r2SCAN run on FeB-type MnB (Pnma) finished: cell volume (8 atoms) = 66.56 Å³
PBEsol run on Mg2 O6 Pb1 Zr1 (R3) finished: conventional cell volume (hexagonal axes, 30 atoms) = 352.7 Å³, volume per atom = 11.76 Å³
LDA run on Bi1 Cs2 I6 In1 (R3) (remark: doubtful) finished: volume of the unit cell (hexagonal axes) = 1324 Å³, number of formula units Z = 3, volume per atom = 44.14 Å³
PBE+D3(BJ) run on Cl2 Y1 Zr1 (R3m) finished: unit cell volume (hexagonal axes, 12 atoms) = 295.2 Å³
r2SCAN run on Li3LaGa2 (C2/m) finished: unit cell volume = 476.6 Å³, number of formula units Z = 4, volume per atom = 19.86 Å³
r2SCAN run on 2H-YCuO2 finished: unit cell volume = 122.8 Å³, number of atoms in the cell = 8
BLYP run on Ba4 Na1 O12 Sb3 (Im-3m) finished: cell volume = 615.6 Å³, number of atoms in the cell = 40, volume per atom = 15.39 Å³
vdW-DF-cx run on FeI3 (R-3) finished: unit cell volume (hexagonal axes) = 776.1 Å³, number of formula units Z = 6, volume per atom = 32.34 Å³
PBEsol run on Al2 N1 Ti6 (P-3m1) finished: cell volume = 132.9 Å³, number of atoms in the cell = 9
r²SCAN+U+rVV10 run on La4 O8 Pt1 (C2/m) finished: unit cell volume (Z = 2) = 383.0 Å³
r²SCAN+rVV10 run on Cs1 S5 Se4 (P1) finished: unit cell volume = 593.8 Å³, number of formula units Z = 2
r²SCAN+rVV10 run on Al4 As2 Cs1 Ge4 La7 Te2 (R-3m) finished: unit cell volume (hexagonal axes, Z = 3) = 1675 Å³
r2SCAN run on O4 Si1 V2 (Imma) finished: unit-cell volume (56 atoms) = 565.0 Å³, volume per atom = 10.09 Å³
r2SCAN run on Ca2 Hf1 O4 (Pbca) finished: unit cell volume (Z = 4) = 384.2 Å³, volume per atom = 13.72 Å³
vdW-DF2 run on F6 Ge1 Hg1 (R-3) finished: volume of the conventional unit cell (hexagonal axes) = 344.1 Å³, number of formula units Z = 3, volume per atom = 14.34 Å³
r²SCAN+rVV10 run on Ti2IrSe6 (C2/m) finished: unit cell volume (18 atoms) = 390.8 Å³, volume per atom = 21.71 Å³